Simulation summary

Calculations on the (100) surface plane of Pb2OF2 (space group P4_2/nmc, No. 137) (16.3 Å thin film) with SevenNet-0 (machine-learned potential) yield a surface energy of 0.23 J/m2.